First-principles data

CaMo3(BO3)4 (C2) / r2SCAN+U / energy above the ground-state hull: 58 meV/atom / density: 4.27 g/cm³